DFT results

formula  space group  system  method  result
SnGaPd₄Mn₂  R3̄m  -  r²SCAN  3d-projected local density of states at the Fermi level per eV per manganese atom 0.26; 4d-projected local density of states at the Fermi level per eV per palladium atom 0.20; 4s-projected local density of states at the Fermi level per eV per gallium atom 0.059; 4p-projected local density of states at the Fermi level per eV per gallium atom 0.44; 5s-projected local density of states at the Fermi level per eV per tin atom 0.068; 5p-projected local density of states at the Fermi level per eV per tin atom 0.41
NaGaS₂O₈  C2/m  -  G0W0@r²SCAN  computed QP gap at the G0W0 level 8.43 eV
C₁₃H₁₇NO₃SSe₂  P1̄  -  r²SCAN+rVV10 shifted to the HSE06 gap  n(589 nm) at 23° from c 1.75; n(589 nm) at 13° from the b axis 1.85; index of refraction for 589 nm light polarized perpendicular to the bc-plane 1.94
Al₃PAsSb  C222₁  substitutional Ga impurity at the Al site (next to 2 P and 2 Sb), on 1 of 12 sublattice sites  PET-MAD-S 1.6 (machine-learned potential)  substitution energy E_sub 0.23 eV
Zr₄SnC₂Bi  P6̄m2  -  r²SCAN  Bi NQCC (absolute value) 548 MHz; highest Bi NQR frequency 91.3 MHz
Y₂SiTe  R3̄m  -  r²SCAN+rVV10  average net Bader charge per Y atom 1.73 e; average net Bader charge per Si atom -2.08 e; average net Bader charge per Te atom -1.38 e
Cd₃Ag₃Mg₂  P6̄m2  +1.6% uniaxial deformation along [11̄00]  DFT-LDA  density of electronic states g(E) within roughly 0.2 eV on either side of the Fermi level 0.309 states/eV per atom
BiCoTeO6  P-31c  -  r²SCAN+U  occupation n_5s per Te atom 0.7; mean energy of the filled tellurium 5s states measured from the valence band edge -9.86 eV; occupation n_5p per Te atom 1.2; mean energy of the filled tellurium 5p states measured from the valence band edge -5.87 eV; occupation n_2p per O atom 5.0; mean energy of the filled oxygen 2p states measured from the valence band edge -3.22 eV
SrBaOTe  Cmcm  -  r²SCAN+rVV10  volume per atom 30.4 Å^3/atom
KAgMgS2  P2/c  -  r²SCAN+rVV10  S NQCC (absolute value) 8.74 MHz; highest S NQR frequency 4.45 MHz
C₈H₁₆Cu₄I₄S₄  P4/n  -  r²SCAN+rVV10  first-neighbor distance r(C–H) 1.09 angstrom; first-neighbor distance r(C–S) 1.82 angstrom; first-neighbor distance r(Cu–S) 2.25 angstrom; first-neighbor distance r(Cu–I) 2.58 angstrom
AgB₂O₄  I4̄2d  -  r²SCAN  bulk modulus 170 GPa